Computed values

We ran r2SCAN+rVV10 on CrTeI [P2<sub>1</sub>/m, monoclinic] and found that its net magnetic moment per formula unit is 0.00 μB.
We ran r2SCAN on HgMo<sub>6</sub>Se<sub>2</sub>S<sub>6</sub> [R-3, rhombohedral] and found that its magnetic moment is 0.00 μB/formula unit.
We ran r2SCAN on Sr<sub>2</sub>SnO<sub>4</sub> [Cmce, orthorhombic] and found that its magnetic moment is 0.00 μB/formula unit.
When WMoZn<sub>12</sub> [R-3m, rhombohedral] is calculated with PBE, the total magnetic moment per formula unit is 0.34 μB.
We ran r2SCAN on NaZr<sub>2</sub>N<sub>3</sub> [P-3m1, trigonal] and found that its total spin moment per formula unit is 0.00 μB.
When V<sub>5</sub>S<sub>8</sub> [C2/m, monoclinic] is calculated with AM05 (remark: other calculations of this phase find no net moment), the net moment per formula unit is 5.51 μB.
When LiP<sub>3</sub> [P2<sub>1</sub>/m, monoclinic] is calculated with r2SCAN+rVV10, the magnetic moment per formula unit is 0.00 μB.
When Ba<sub>3</sub>Mn<sub>4</sub>Hg<sub>6</sub>In [Immm, orthorhombic] is calculated with PBE (remark: another spin order may be lower), the magnetic moment is 15.47 μB per formula unit.
When BaSi2O5 [Pnma] is calculated with r2SCAN, the net magnetic moment is 0.00 μB per formula unit.
We ran r2SCAN on GaZr6N4 [Cmcm] and found that its magnetic moment is 0.00 μB per formula unit.
When Nd2Rh2AuSi3 [Amm2] is calculated with r2SCAN (remark: 4f moments left out), the magnetic moment is 0.00 μB/formula unit.
When NbIr<sub>2</sub>B<sub>2</sub> [P3<sub>1</sub>, trigonal] is calculated with r2SCAN, the magnetic moment is 0.00 μB per formula unit.